Computed values

Formula	Space group	Functional	Result
Sr4SSe3	Pmmm	DFT-PBEsol	volume of the conventional unit cell 231.6 Å³; number of formula units Z 1; volume per atom 28.95 Å³
lutetium niobate (LuNbO4)	I4_1/amd	DFT (LDA)	cell volume 320.6 Å³; number of atoms in the cell 24
GeHf5N8	Pm	SevenNet-0 (machine-learned potential)	unit cell volume (14 atoms) 214.4 Å³
Sc2AsPO8	I-4m2	SevenNet-0+D3(BJ) (machine-learned potential)	unit cell volume 268.0 Å³; number of atoms in the cell 24; volume per atom 11.17 Å³
magnesium ruthenium germanide MgRuGe2	Cmcm	DFT-r2SCAN	unit cell volume (16 atoms) 254.4 Å³
ordered Mo0.5W0.5O3	Cmm2	SG4	cell volume V 447.5 Å³; number of atoms in the cell 32
Na3VS2Se2	Cmm2	r2SCAN+D3(BJ)	cell volume V (Z = 2) 639.7 Å³
Au	Im-3m	DFT-r2SCAN	unit cell volume 35.32 Å³; number of atoms in the cell 2
calcium zinc oxide Ca2ZnO3	P-6m2	rigid-ion Morse (force field)	cell volume V (Z = 2) 182.3 Å³; volume per atom 15.19 Å³
strontium gallate (SrGa2O4)	P2_1/c	DFT-HSE06	cell volume V 810.3 Å³; number of atoms in the cell 56; volume per atom 14.47 Å³
Cd2STe	R3m	DFT-PBEsol	cell volume (hexagonal axes) 1057 Å³; number of formula units Z 9
cesium copper carbide CsCuC2	P4_2/mmc	r2SCAN+D3(BJ)	volume of the unit cell (8 atoms) 219.4 Å³; volume per atom 27.42 Å³